r2SCAN+D4 gives monoclinic Bi4BrCl3 (Cm) a frequency of ²⁰⁹Bi's highest NQR line of 286.5 MHz.